Computed values

* Rb2TeCl4F2 (space group C2/m): r2SCAN+rVV10 formation energy -1.90 eV/atom